{"formula": "Zr3IrAu2Al3", "sg": "P-62m", "xc": "DFT (r2SCAN)", "zirconium electric field gradient (Vzz) [×10²¹ V/m²]": -4.63, "electric field gradient asymmetry η at the zirconium nucleus": 0.54, "absolute value of the nuclear quadrupole coupling constant of zirconium [MHz]": 19.7, "highest NQR transition frequency for Zr [MHz]": 5.63, "aluminum electric field gradient (Vzz) [×10²¹ V/m²]": -1.33, "electric field gradient asymmetry η at the aluminum nucleus": 0.18}
{"formula": "ZrTi2Co3", "sg": "P4/mmm", "xc": "DFT (r2SCAN)", "zirconium electric field gradient (Vzz) [×10²¹ V/m²]": -3.19, "electric field gradient asymmetry η at the zirconium nucleus": 0.00, "absolute value of the nuclear quadrupole coupling constant of zirconium [MHz]": 13.6, "highest NQR transition frequency for Zr [MHz]": 4.07, "titanium electric field gradient (Vzz) [×10²¹ V/m²]": 0.54, "electric field gradient asymmetry η at the titanium nucleus": 0.00}
{"formula": "Ba2CuO3", "sg": "Immm", "xc": "DFT (r2SCAN)", "barium electric field gradient (Vzz) [×10²¹ V/m²]": -6.58, "electric field gradient asymmetry η at the barium nucleus": 0.27, "absolute value of the nuclear quadrupole coupling constant of barium [MHz]": 37.6, "highest NQR transition frequency for Ba [MHz]": 19.0, "copper electric field gradient (Vzz) [×10²¹ V/m²]": -3.88, "electric field gradient asymmetry η at the copper nucleus": 0.20}
{"formula": "barysilite-type Pb₃Si₂O₇", "xc": "DFT (r2SCAN)", "silicon electric field gradient (Vzz) [×10²¹ V/m²]": 2.10, "electric field gradient asymmetry η at the silicon nucleus": 0.76}
{"formula": "LaRuPdSi2", "sg": "I-4m2", "xc": "DFT (r2SCAN)", "lanthanum electric field gradient (Vzz) [×10²¹ V/m²]": -5.64, "electric field gradient asymmetry η at the lanthanum nucleus": 0.00, "absolute value of the nuclear quadrupole coupling constant of lanthanum [MHz]": 28.1, "highest NQR transition frequency for La [MHz]": 6.02, "ruthenium electric field gradient (Vzz) [×10²¹ V/m²]": -5.22, "electric field gradient asymmetry η at the ruthenium nucleus": 0.00}
{"formula": "CaLaRh₂Al", "sg": "Imm2", "xc": "DFT (r2SCAN)", "calcium electric field gradient (Vzz) [×10²¹ V/m²]": -2.67, "electric field gradient asymmetry η at the calcium nucleus": 0.39, "absolute value of the nuclear quadrupole coupling constant of calcium [MHz]": 2.63, "highest NQR transition frequency for Ca [MHz]": 0.555, "lanthanum electric field gradient (Vzz) [×10²¹ V/m²]": -8.74, "electric field gradient asymmetry η at the lanthanum nucleus": 0.09}
{"formula": "Ag2HgGeSeS3", "sg": "Cm", "xc": "DFT (r2SCAN)", "silver electric field gradient (Vzz) [×10²¹ V/m²]": -5.77, "electric field gradient asymmetry η at the silver nucleus": 0.90, "electric field gradient asymmetry η at the germanium nucleus": 0.49}
{"formula": "Tl2CdMoF6", "sg": "Fm-3m", "xc": "r2SCAN+U", "thallium electric field gradient (Vzz) [×10²¹ V/m²]": 0.00, "cadmium electric field gradient (Vzz) [×10²¹ V/m²]": 0.00, "molybdenum electric field gradient (Vzz) [×10²¹ V/m²]": 0.00, "fluorine electric field gradient (Vzz) [×10²¹ V/m²]": 8.88, "electric field gradient asymmetry η at the fluorine nucleus": 0.00}